Simulation summary

[r²SCAN] MnPtZn4 (Cmmm): volume of the unit cell (12 atoms) = 170.4 Å³, volume per atom = 14.20 Å³